| Crystal | Symmetry | Functional | Remark | Result |
|---|---|---|---|---|
| alpha-V2O5 | Pmmn, #59 | rev-vdW-DF2 | - | volume of the conventional unit cell 178.9 Å³; number of atoms in the cell 14 |
| Nb2AlC MAX phase | P63/mmc | DFT (PBEsol) | - | volume of the conventional unit cell 114.5 Å³; number of atoms in the cell 8; volume per atom 14.31 Å³ |
| PbS2O7 | C2/c, #15 | r²SCAN+rVV10 | - | volume of the conventional unit cell 528.8 Å³; number of formula units Z 4 |
| Na2TeO4 | I4/mmm, #139 | r2SCAN meta-GGA | - | volume of the conventional unit cell 180.9 Å³; number of atoms in the cell 14 |
| SrRuIrGe2 | I-4m2, #119 | r2SCAN meta-GGA | - | volume of the conventional unit cell 191.1 Å³; number of atoms in the cell 10 |
| Hf2TaFe4Ge4 | Immm, #71 | r2SCAN meta-GGA | doubtful | volume of the conventional unit cell 329.4 Å³; number of formula units Z 2; volume per atom 14.97 Å³ |
| Nb6MoZn | I4/mmm, #139 | DFT (PBEsol) | - | volume of the conventional unit cell (16 atoms) 269.6 Å³ |
| BaScGa8 | C2/m | PET-OMat-S (machine-learned potential) | - | volume of the conventional unit cell 420.7 Å³; number of atoms in the cell 20 |
| Al3InN4 | Amm2 | PET-MAD-S 1.6 (machine-learned potential) | - | volume of the conventional unit cell 193.4 Å³; number of formula units Z 2 |
| Rb3NbO4 | I-42m | vdW-DF-C09 | - | volume of the conventional unit cell (Z = 2) 380.7 Å³ |
| NaBiCu23As7S32 | P-42m | HSEsol | - | volume of the conventional unit cell 1167 Å³; number of atoms in the cell 64 |
| Cu4NiGa3Te8 | P-4, #81 | r2SCAN meta-GGA | - | volume of the conventional unit cell 425.0 Å³; number of atoms in the cell 16 |
| CsCl-type BeTi | - | DFT (PBE) | - | volume of the conventional unit cell (Z = 1) 25.23 Å³ |
| RbScI3 | P63/mmc | r²SCAN+rVV10 | - | volume of the conventional unit cell (Z = 2) 388.1 Å³; volume per atom 38.81 Å³ |
| Ti3AgN | P6_3/mmc, #194 | SCAN+rVV10 | - | volume of the conventional unit cell 140.3 Å³; number of formula units Z 2 |
| HfTiWSn | P4mm, #99 | SOGGA | - | volume of the conventional unit cell (4 atoms) 71.90 Å³ |
| PtGe2Te2I2Cl2 | P-3m1, #164 | r²SCAN+D4 | - | volume of the conventional unit cell (9 atoms) 266.9 Å³ |
| RbAu3Ga2 | Pnma | r2SCAN meta-GGA | - | volume of the conventional unit cell (Z = 4) 533.0 Å³; volume per atom 22.21 Å³ |
| jamesonite (Pb4FeSb6S14) | - | r²SCAN+rVV10 | - | volume of the conventional unit cell 1210 Å³; number of atoms in the cell 50 |
| Sc5C2 | C2/m, #12 | r2SCAN meta-GGA | - | volume of the conventional unit cell 524.2 Å³; number of formula units Z 4 |
| Mn2Co3Ir | P3m1, #156 | r2SCAN meta-GGA | - | volume of the conventional unit cell 75.84 Å³; number of atoms in the cell 6 |
| K3LaV2O8 | C2/m, #12 | r2SCAN meta-GGA | - | volume of the conventional unit cell (Z = 2) 478.5 Å³; volume per atom 17.09 Å³ |
| LaSc4 | I4/mmm, #139 | PET-OMat-S (machine-learned potential) | - | volume of the conventional unit cell 270.4 Å³; number of formula units Z 2 |
| CV2 | P-3m1, #164 | PET-MAD-S 1.6 (machine-learned potential) | - | volume of the conventional unit cell 32.25 Å³; number of atoms in the cell 3 |
| In2SiO | Fdd2, #43 | r2SCAN meta-GGA | - | volume of the conventional unit cell 681.1 Å³; number of formula units Z 8 |
| MgCd3O4 | Pmmm, #47 | DFT (PBEsol) | - | volume of the conventional unit cell 98.02 Å³; number of formula units Z 1 |
| HfTiO4 | P2/c, #13 | DFT (PBE) | - | volume of the conventional unit cell 155.2 Å³; number of atoms in the cell 12 |
| POFCl2 | P2_1/c, #14 | r²SCAN+D3(BJ) | - | volume of the conventional unit cell 412.0 Å³; number of formula units Z 4 |
| Cu2ZnSiTeSe3 | P1 | HSE06 hybrid DFT | - | volume of the conventional unit cell 182.7 Å³; number of atoms in the cell 8 |
| SnO2 | I4/m, #87 | DFT (PBE) | - | volume of the conventional unit cell 378.0 Å³; number of atoms in the cell 24 |
| PbCPH6Cl3 | Pm | r²SCAN+rVV10 | - | volume of the conventional unit cell 190.4 Å³; number of formula units Z 1 |
| Ba2Fe5O8(BO3) | P3, #143 | HSE06 hybrid DFT | - | volume of the conventional unit cell (Z = 1) 249.7 Å³ |